Calculated properties

hexagonal CdTe was studied in PBEsol, where its volume of the conventional unit cell (Z = 2) equals 136.9 Å³ and its volume per atom equals 34.23 Å³. La$_2$OS$_2$ (No. 36) was studied in SevenNet-l3i5 (machine-learned potential), where its volume of the conventional unit cell equals 462.5 Å³ and its number of atoms in the cell equals 20.